ZrTeS in C2/m / r2SCAN+rVV10 / interband ε2 (3 eV): 5.2 / interband ε2 (5 eV): 11
La8Al2Si in C2/m / r2SCAN / interband ε2 (3 eV): 12 / interband ε2 (5 eV): 4.9
LaCrZr₂N₄ in Cmcm / r2SCAN (remark: metallic, and in good metals electrons carry most of the heat) / bulk over shear modulus: 1.77 / longitudinal sound speed: 7.11 km/s / transverse sound speed: 4.03 km/s / mean sound speed: 4.48 km/s / Debye temperature: 567 K / minimum lattice thermal conductivity: 1.5 W/(m K)
TiAs in P6₃/mmc / r2SCAN / phonon energy below which half of the resistivity at 77 K lies: 20 meV
K5TeO6 in C2/m / r2SCAN / net magnetic moment: 0.1 μB/atom
YNiGa₂ in Cmcm / r2SCAN (remark: metallic, and in good metals electrons carry most of the heat) / electronic thermal conductivity by Wiedemann Franz at 300 K: 32 W/(m K) / bulk over shear modulus: 1.80 / longitudinal sound speed: 5.01 km/s / transverse sound speed: 2.83 km/s / mean sound speed: 3.14 km/s / Debye temperature: 363 K / minimum lattice thermal conductivity: 0.89 W/(m K)
Zn₂Ga₂Sn in I4/mmm / r2SCAN / elastic constant (C11): 90.8 GPa / elastic constant (C12): 50.9 GPa / elastic constant (C13): 43.8 GPa / elastic constant (C33): 121 GPa / elastic constant (C44): 14.8 GPa / elastic constant (C66): 12.8 GPa
Sr₂CoMoO₆ in Fm3̄m / r2SCAN+U / Neel temperature: 37 K / mean field temperature: 50 K / Curie Weiss temperature: -58 K / magnon bandwidth: 9.2 meV / fastest magnon speed: 6.4 km/s; vs expt.: Sr2CoMoO6 (B-site ordered perovskite, I4/m): Néel temperature = 34 K